Calculations on Ag₃Ni in #221 with GGA-PBEsol yield a volume of the conventional unit cell of 60.20 Å³, a number of atoms in the cell of 4 and a volume per atom of 15.05 Å³.

Calculations on β-Sn3N4 in P63/m with MS2 yield a conventional cell volume of 233.0 Å³ and a number of atoms in the cell of 14.